PbCd2SeTe2 in I4/mmm
functional: r2SCAN
E_f: -0.49 eV atom⁻¹

rhombohedral InRu₄Nb₃ in R3̄m
functional: optB86b-vdW
remark: doubtful: it includes the strain energy of another functional's geometry
E_f: -0.23 eV atom⁻¹

monoclinic PaLi₂Te₃ in C2/m
functional: r²SCAN+rVV10
E_f: -1.11 eV atom⁻¹

Ba2AlSi3 in Imm2
functional: optB88-vdW
E_f: -0.35 eV atom⁻¹

Ti3V2Ge3 in P63/mcm
functional: r2SCAN
E_f: -0.68 eV atom⁻¹

cubic HfOs₂Ge in Fm3̄m
functional: r2SCAN
E_f: -0.31 eV atom⁻¹

cubic Pd₇O₈ in Pm3̄
functional: r2SCAN
E_f: -0.49 eV atom⁻¹

triclinic WSrON₂ in P1
functional: r2SCAN
E_f: -1.59 eV atom⁻¹